Computed values

r2SCAN+U predicts that SrMn4F12 (Im-3m) has a mean Bader charge on strontium atoms of 1.74 e, a mean Bader charge on manganese atoms of 1.88 e and a mean Bader charge on fluorine atoms of -0.77 e.